Within r²SCAN+rVV10 shifted to the HSE06 gap, C8H6ClI in P1, triclinic is found to have a refractive index for 589 nm light polarised at an angle of 51° to the a-axis of 1.80, a principal refractive index at 589 nm (39° from b) of 2.06 and a principal refractive index at 589 nm (axis inclined 17° to c) of 2.19. Within r2SCAN meta-GGA, Pb3SSeTe in P3m1, trigonal (remark: doubtful) is found to have a mh* (harmonic average over directions) of 0.140 m_0. Within r²SCAN+rVV10, Sb2Se5Sn2 in P-3m1, trigonal (remark: without LO-TO splitting) is found to have a highest optical phonon frequency at Γ of 193 cm^-1. Within r²SCAN+rVV10, amorphous HfAlLaOxNy (Hf:Al:La = 50:25:25, O:N = 89:11) (remark: a learned potential made the glass) is found to have a specific heat capacity in the harmonic approximation at 100 K of 0.136 kJ/(kg K), a specific heat capacity in the harmonic approximation at 150 K of 0.200 kJ/(kg K), a specific heat capacity in the harmonic approximation at 200 K of 0.251 kJ/(kg K), a specific heat capacity in the harmonic approximation at 250 K of 0.290 kJ/(kg K), a specific heat capacity in the harmonic approximation at 300 K of 0.318 kJ/(kg K) and a specific heat capacity in the harmonic approximation at 400 K of 0.355 kJ/(kg K). Within DFT (PBEsol), LiRuF6 in P312 (+3% biaxial strain in the (11-20) plane) is found to have a net spin moment of 0.38 Bohr magnetons per atom. Within r²SCAN+rVV10, H4NO2Sb in P2_1/c, monoclinic is found to have a first-neighbor distance r(N–H) of 1.03 Å, a first-neighbor distance r(H–O) of 1.68 Å and a first-neighbor distance r(Sb–O) of 1.92 Å. Bi2Cs3 in C2/c, monoclinic was studied in r²SCAN+rVV10, where its average on-site harmonic force constant for cesium equals 20 N/m and its average on-site harmonic force constant for bismuth equals 48 N/m. C4H3NO3 in P2_1/c, monoclinic was studied in r²SCAN+rVV10, where its ratio of bulk modulus to shear modulus equals 2.78, its vl equals 4.06 km/s, its shear wave velocity equals 2.00 km/s, its vm equals 2.25 km/s, its T_Debye equals 316 K and its theoretical minimum κL equals 1.0 W/(m·K). A S-on-Tl antisite (S(Tl)) in S3TaTl in Pnma, orthorhombic (defect formation energy minimized over growth conditions) was studied in r²SCAN with HSE06 band edges (remark: further charges may be stable), where its ΔHf (EF = E_VBM + Eg/2) equals 0.43 eV. Within r²SCAN+U shifted to the HSE06 gap, HfO4W in Cmmm, orthorhombic is found to have a static refractive index n(0) of 2.29, a clamped-ion dielectric permittivity ε(∞) of 5.23, an index of refraction n for 589 nm light of 2.30, a long-wavelength birefringence of 0.078, a birefringence Δn at 589 nm of 0.097 and a photon energy at which the direct absorption coefficient reaches 1 μm⁻¹ of 1.43 eV. Within r²SCAN+rVV10 shifted to the HSE06 gap, C16H14S4 in P2_1/c, monoclinic is found to have a static refractive index n(0) of 1.97, a clamped-ion dielectric permittivity ε(∞) of 3.89, an index of refraction n for 589 nm light of 2.08, a long-wavelength birefringence of 0.492, a birefringence Δn at 589 nm of 0.604 and an Abbe no. of 10. Ca2Ni2Zn in C2/c, monoclinic was studied in r2SCAN meta-GGA, where its shortest Ni–Ni bond length equals 2.44 Å, its first-neighbor distance r(Ni–Zn) equals 2.47 Å and its first-neighbor distance r(Ca–Ni) equals 2.92 Å. cubic barium zirconate in Pm-3m, cubic ((110) biaxial strain, ε∥ = -3%, ε⊥ = 0) was studied in TM, where its elastic strain energy equals 36.03 meV atom⁻¹ and its average of the two in-plane principal stresses (tension taken as positive) equals -13.48 GPa. Within r²SCAN+rVV10, C10H12CdO8 in C2/c, monoclinic is found to have an occupation n_4d per Cd atom of 10, a mean energy of the filled cadmium 4d states measured from the valence band edge of -7.41 eV, an occupation n_1s per H atom of 0.6, a mean energy of the filled hydrogen 1s states measured from the valence band edge of -6.63 eV, an occupation n_2p per C atom of 2.5 and a mean energy of the filled carbon 2p states measured from the valence band edge of -5.70 eV. Within r²SCAN+rVV10 with HSE06 band edges, the cubic LiBr (100)/cubic LiI (100) heterointerface is found to have a valence band step from LiI to LiBr of -1.37 eV and a conduction band step from LiI to LiBr of -0.202 eV. Within r²SCAN+rVV10, rhombohedral Bi (0001) on a hexagonal La (0001) substrate is found to have a work of interfacial separation of 2.55 J/m^2, a closest atomic contact across the interface of 3.18 Å and a contact potential difference Φ(Bi) − Φ(La) of 0.762 eV. Within r2SCAN meta-GGA, Cs2F5Yb in C2/m, monoclinic is found to have an absolute difference between majority- and minority-spin VBM energies of 0.94 eV and an absolute difference between majority- and minority-spin CBM energies of 4.46 eV. Within r²SCAN with HSE06 band edges, a Fe dopant on a Ba site (Fe(Ba)) in barium nitride hydride in R-3m, rhombohedral (remark: further charges may be stable) is found to have a trap level Et − Ev (3+/+) of 1.17 eV and a trap depth Ec − Et (3+/+) of 0.81 eV. HfZrMn4 in P63mc was studied in r2SCAN meta-GGA, where its C11 equals 205 GPa, its C12 equals 31.8 GPa, its C13 equals 28.6 GPa, its C33 equals 209 GPa and its C44 equals 81.7 GPa. SrP3 in C2/m (at 3 GPa) was studied in AM05, where its theoretical bandgap energy equals 0.00 eV. Within r²SCAN with HSE06 band edges, a Li interstitial defect (Li(i)) in α-PbO2-type magnesium fluoride (defect formation energy minimized over growth conditions) is found to have a ΔHf (EF = E_VBM + Eg/2) of -1.67 eV. Within r2SCAN meta-GGA, MgSiAsP in Cc is found to have a temperature derivative of the valence band maximum energy at 300 K without thermal expansion of 0.19 meV/K, a zero-point renormalization of the valence band maximum at fixed lattice parameters of 41 meV and a VB edge energy shift ΔEv at 300 K excluding lattice expansion of 78 meV. Cr9Ru4 in R-3m, rhombohedral was studied in r2SCAN meta-GGA, where its orbital-resolved DOS at EF for Cr 3d (eV⁻¹ per Cr atom) equals 0.94 and its orbital-resolved DOS at EF for Ru 4d (eV⁻¹ per Ru atom) equals 0.96. Within r2SCAN meta-GGA, the SmYO3/4H-SiC interface (remark: a learned potential made the glass) is found to have a gate dielectric density of 5.979 g/cm3 and a high-frequency dielectric constant of the insulator of 3.863. Within r²SCAN and r²SCAN+rVV10, selenium monosulfide in C2, monoclinic is found to have a largest linear electro-optic coefficient of 3.87 pm/V, a largest EO figure of merit n³r of 58.7 pm/V and a largest n³r divided by the dielectric constant along the field of 9.65 pm/V. Within r2SCAN meta-GGA, CaMg3Zn3 in P6_3/m, hexagonal is found to have an ε1 at 633 nm of -24 and an imaginary part of the relative permittivity at 633 nm of 22. C10H10N6 in P-1, triclinic was studied in r²SCAN+rVV10, where its formation energy per atom equals 0.09 eV per atom. Within r2SCAN meta-GGA, Al3Hf2Zn in P6_3/mmc, hexagonal is found to have a Zn quadrupolar coupling magnitude of 10.2 MHz, a highest ν_NQR(Zn) of 3.07 MHz, a principal component of the electric field gradient at the aluminum site of -0.71 ×10²¹ V/m², a η of the EFG at Al of 0.89, an Al quadrupolar coupling magnitude of 2.51 MHz and a highest ν_NQR(Al) of 0.676 MHz. Within r2SCAN meta-GGA, RuSc2Y in Cmcm, orthorhombic is found to have an average Bader volume of Y of 20.7 Å3, an average Bader volume of Sc of 17.3 Å3 and an average Bader volume of Ru of 37.2 Å3. CMo2Si(10-10) in P6_3/mmc, hexagonal was studied in r2SCAN meta-GGA, where its surface energy γ equals 1.36 J/m^2. lithium orthotitanate in Cmcm, orthorhombic (T/K = 600) was studied in r2SCAN meta-GGA, where its phonon frequency at 50% of cumulative κ_lat (grain size 100 nm) equals 116 cm^-1 and its phonon frequency at 90% of cumulative κ_lat (grain size 100 nm) equals 316 cm^-1. Within r2SCAN meta-GGA, strontium chlorate in Fdd2, orthorhombic is found to have a principal component of the electric field gradient at the strontium site of 3.10 ×10²¹ V/m², a η of the EFG at Sr of 0.27, a Sr quadrupolar coupling magnitude of 22.8 MHz, a highest ν_NQR(Sr) of 3.78 MHz, a principal component of the electric field gradient at the chlorine site of -29.0 ×10²¹ V/m² and a η of the EFG at Cl of 0.03.